First-principles data

| Crystal | Symmetry | System | Theory | Remark | Result |
|---|---|---|---|---|---|
| LiTlHgF4 | No. 11 | - | r²SCAN+rVV10 | - | electron density-of-states effective mass 0.78 m_e; effective density of states at the conduction band edge at room temperature 1.7e+19 per cm³; energy separation to the next conduction band 1.92 eV; hole mass 3.0 m_e; density of states effective mass of holes 11 m_e; effective density of states in the valence band at room temperature 9.6e+20 per cm³ |
| Na5Cu3(HAsO4)(AsO4)3 | P1 | - | r²SCAN+U | - | shear modulus of elasticity 31 GPa; Young's modulus of elasticity 81 GPa |
| LuTaO4 | P21/c | - | r²SCAN shifted to the HSE06 gap | - | index of refraction at 589 nm for light polarized 30° from the c-axis 2.09; index of refraction for b-polarized light (589 nm) 2.14; real part of the refractive index at 589 nm with the electric field 38° off the a axis 2.16 |
| Ca6Ir2Ag | No. 71 | - | DFT (r2SCAN) | - | Ir–Ir nearest-neighbor distance 2.58 Å; minimum Ca–Ir interatomic distance 2.83 Å; minimum Ir–Ag interatomic distance 2.90 Å; minimum Ca–Ag interatomic distance 3.23 Å |
| Rb2NaAmBr6 | No. 225 | - | hybrid DFT (HSE06) | - | computed direct band gap 2.64 eV |
| Fe3B7O13Cl | No. 161 | at 600 K | r²SCAN+U | - | cutoff frequency for 50% of the phonon heat transport 73 cm⁻¹; cutoff frequency for 90% of the phonon heat transport 310 cm⁻¹ |
| ZrTi2O6 | Cm | electrons | HSE06 + SOC | - | (S²σ/τ)_max at room temperature 9.5 ×10¹⁰ W/(m K² s); (S²σ/τ)_max at T = 600 K 20 ×10¹⁰ W/(m K² s); (S²σ/τ)_max at T = 900 K 24 ×10¹⁰ W/(m K² s) |
| non-crystalline Al20Si11B6.8O62.2 | - | - | DFT (r2SCAN) | a learned potential made the glass | static relative permittivity 5.991 |
| Y2IrO6 | P42/mnm | - | DFT (r2SCAN) | - | dE_g/dP -0.1 meV/GPa; computed volume deformation potential of the band gap aV 0.03 eV; computed hydrostatic deformation potential of the lowest direct gap (dE/d ln V) -0.12 eV; logarithmic volume derivative of the magnetic moment 0.16; modulus of hydrostatic compression 169 GPa |
| CsAcSiSe4 | No. 11 | - | r²SCAN+rVV10 | - | average volume per atom 32.0 A^3/atom |
| TaPO5 | No. 129 | at 10 GPa | HSE06+BSE | - | binding energy of the lowest zero-momentum exciton 1.139 eV; EX (lowest bright state) 4.977 eV; 589 nm refractive index with excitonic contributions included 2.110 |
| Y2GeSe | No. 166 | - | r²SCAN+rVV10 | - | yttrium 4d occupation number per atom 2.0; germanium 4s occupation number per atom 1.4; occupied Ge 4s band centre relative to EF -7.83 eV; germanium 4p occupation number per atom 3.3; occupied Ge 4p band centre relative to EF -1.37 eV; selenium 4p occupation number per atom 4.7 |